{"compound": "UPdSb2", "space_group": "P4/nmm", "method": "r2SCAN", "tensile strain at the peak stress [%]": 30, "ideal tensile strength along c [GPa]": 11.31}